Li4Mg2Al5H5 (space group R-3m) was studied in r2SCAN+rVV10, where its volume of the unit cell (hexagonal axes, 48 atoms) equals 569.8 Å³.
Within vdW-DF, CuBiNH (space group R3m) is found to have a unit cell volume (hexagonal axes, 12 atoms) of 191.8 Å³.
Cd1 Mg1 S4 Zn2 (space group P$\bar{4}$2m) was studied in PBEsol+D3(BJ), where its volume of the unit cell equals 165.6 Å³, its number of formula units Z equals 1 and its volume per atom equals 20.70 Å³.
Pt8 Ta1 (space group I4/mmm) was studied in hybrid DFT (HSE06), where its volume of the unit cell (18 atoms) equals 275.0 Å³.
Within hybrid DFT (HSE06), Li2GaGeO3N (space group Pmn21) is found to have a volume of the unit cell of 171.7 Å³ and a number of atoms in the cell of 16.
Ba3 O9 Ti4 (space group R$\bar{3}$m) was studied in hybrid DFT (HSE06), where its volume of the unit cell (hexagonal axes, Z = 3) equals 642.2 Å³ and its volume per atom equals 13.38 Å³.
Within DFT (r2SCAN), Cu1 Ni2 Pd6 (space group Fmmm) is found to have a unit cell volume of 495.7 Å³ and a number of atoms in the cell of 36.
Within DFT (r2SCAN), Ag2 O11 Ta4 (space group R$\bar{3}$c) is found to have a cell volume (hexagonal axes) of 1235 Å³ and a number of atoms in the cell of 102.
Within LAK, Ba2 O6 Sn1 Ti1 (space group Fm$\bar{3}$m) is found to have a conventional cell volume of 551.0 Å³ and a number of atoms in the cell of 40.
Mo2 S2 Se1 Te1 (space group P3m1) was studied in rVV10, where its volume of the conventional unit cell equals 126.1 Å³ and its number of formula units Z equals 1.
Cu1 Hf1 (space group Cm) was studied in DFT (r2SCAN), where its volume of the conventional unit cell equals 268.3 Å³ and its number of formula units Z equals 8.
Cu1 O3 P1 (space group R$\bar{3}$) was studied in DFT (r2SCAN), where its unit-cell volume (hexagonal axes, 90 atoms) equals 1382 Å³.
Within r2SCAN+SOC, Cu3 Sn1 (space group P6$_3$/mmc) is found to have a volume of the unit cell of 112.5 Å³, a number of formula units Z of 2 and a volume per atom of 14.06 Å³.
Within DFT (r2SCAN), Mg3 O5 Ru1 (space group Cc) is found to have a volume of the conventional unit cell (36 atoms) of 366.5 Å³.
Within DFT (r2SCAN), Na1 Nd1 S4 Si1 (space group P2$_1$/m) is found to have a volume of the conventional unit cell of 327.6 Å³ and a number of formula units Z of 2.
Within DFT (r2SCAN), Ba1 F5 La1 (space group P4/nmm) is found to have a cell volume V (Z = 2) of 217.4 Å³.